Calculated properties

Al4 As4 Se1 Zn1 (R3m, rhombohedral) was studied in r2SCAN (remark: signs depend on the cell's orientation), where its piezoelectric coefficient d15 equals 1.0 pC/N, its piezoelectric coefficient d22 equals 0.5 pC/N, its piezoelectric coefficient d31 equals 0.4 pC/N and its piezoelectric coefficient d33 equals -0.2 pC/N. Within r2SCAN, As1 Ca4 O1 Sb1 (I4mm, tetragonal) (remark: signs depend on the cell's orientation) is found to have a piezoelectric coefficient d15 of -0.1 pC/N, a piezoelectric coefficient d31 of -2.4 pC/N and a piezoelectric coefficient d33 of 11.4 pC/N. matteuccite (NaHSO4·H2O) was studied in r2SCAN (remark: signs depend on the cell's orientation), where its piezoelectric coefficient d11 equals -1.7 pC/N, its piezoelectric coefficient d12 equals 0.5 pC/N, its piezoelectric coefficient d13 equals -2.6 pC/N, its piezoelectric coefficient d15 equals 2.9 pC/N, its piezoelectric coefficient d24 equals 3.0 pC/N and its piezoelectric coefficient d26 equals 2.8 pC/N. Hg1 Mg3 Te4 (P-43m, cubic) was studied in r2SCAN+rVV10 and r2SCAN (remark: signs depend on the cell's orientation), where its piezoelectric coefficient d14 equals 7.2 pC/N.